Simulation summary

| formula | space group | case | theory | remark | result |
|---|---|---|---|---|---|
| ZnO(112̄0) covered by Na₂O(110), fit 3 | - | - | r2SCAN+rVV10 | - | W_sep 1.14 J m-2; shortest nearest-neighbour distance across the interface 1.94 angstrom; dipole potential step across the interface -1.51 eV |
| CeRhAl | Pnma | - | r2SCAN meta-GGA | the magnetic order is undecided | maximum on-site magnetic moment 0.84 Bohr magnetons; saturation magnetisation μ_0M_s 0.14 T; magnitude of the spin polarization at the Fermi level 37 %; E(lowest non-FM order) − E(FM) 2 meV per magnetic atom |
| Ca₂NiNbO₆ | P2₁/m | - | r2SCAN+U | - | elastic constant C44 94.7 GPa; elastic constant C55 28.5 GPa; elastic constant C66 83.3 GPa; elastic constant C15 1.0 GPa; elastic constant C25 -8.9 GPa; elastic constant C35 16.4 GPa |
| C₅H₁₁N₂O₅P | P1̄ | - | r2SCAN+rVV10 | - | m*_DOS (electrons) 5.5 mₑ; CB effective density of states at room temperature 3.2e+20 cm^-3; spacing of the two lowest CBs 0.14 eV; hole effective mass m_p* 5.1 mₑ; density-of-states mass m_d* for holes 6.3 mₑ; N_v at room temperature 4e+20 cm^-3 |
| V₄Mo₃Pt | P4/mmm | - | r2SCAN meta-GGA | - | width of the photon-energy range with hyperbolic dispersion 0.00 eV; average interband ε₂ between 800 and 2500 nm 80 |
| InNbRuS₅ | P1 | - | r2SCAN+rVV10 | - | maximum on-site magnetic moment 0.08 Bohr magnetons; saturation magnetisation μ_0M_s 0.00 T; magnitude of the spin polarization at the Fermi level 0.00 % |
| V₂SnPtS₈ | P3m1 | - | r2SCAN+rVV10 | - | mean atomic volume 19.5 Å³ per atom |
| C₇H₄F₂Se | P2₁/m | - | HLE17 | - | computed VBM–CBM gap 1.35 eV |
| Ag₃NiF₇ | C2/m | - | r2SCAN+U | - | mean Ag Bader volume 16.3 Å^3; mean Ni Bader volume 8.4 Å^3; mean F Bader volume 12.9 Å^3 |
| Ba₃Al₂N₄ | Pnna | at 600 K | r2SCAN meta-GGA | - | median MFP of heat-carrying phonons 2.7 nm; median v_g (heat carriers) 2.3 km s⁻¹; τ_median of heat-conducting phonons 0.68 ps |
| Li₂AlInSeS₃ | P1 | - | DFT (PBEsol) | - | average high-frequency dielectric constant 5.008; orientationally averaged refractive index in the long-wavelength limit 2.238 |
| Na₂MgMoO₄ | P2/m | - | HSE06 hybrid DFT | - | computed smallest direct gap 1.59 eV |
| BaBi₂B₄O₁₀ | P2₁/c | Be atom occupying a B lattice site, site 4e at 0.2 0.13 0.66 | r2SCAN with HSE06 band edges | further charges may be stable | E_ZPL (electron capture, initial charge 0) 3.47 eV; lattice relaxation energy for electron capture by the 0 charge state 1.22 eV; mean phonon energy ħω for electron capture at q = 0 87 meV; classical barrier for nonradiative electron capture in the 0 charge state 1.03 eV; PL band maximum ħω_max for radiative capture of a CBM electron in charge state 0 2.24 eV; 300 K emission peak width (FWHM) for capture of a CBM electron by the 0 charge state 0.80 eV |
| BaAsSe₂ | C2 | - | r2SCAN and r2SCAN+rVV10 | - | optical dielectric constant 7.03; ε_ion 7.26; refraction index 2.65; birefringence δ 0.642; sub-gap reflectivity R 0.205; electronic polarizability 19.7 Å³ per formula unit |
| lanthanum aluminate (LaAlO₃) | Cmcm | Mg atom occupying an Al lattice site, site 4c at 0 0.41 0.25 | r2SCAN with HSE06 band edges | further charges may be stable | 300 K emission peak width (FWHM) for capture of a CBM electron by the 0 charge state 0.66 eV |
| CaLa₃Te₄ | Cmmm | - | r2SCAN+rVV10 | - | modulus of rigidity 27.5 GPa; Young's modulus E 70.8 GPa; lateral contraction ratio ν 0.29; ρ_calc 6.04 g cm⁻³; B 55.5 GPa; universal elastic anisotropy (A_U) 3.2 |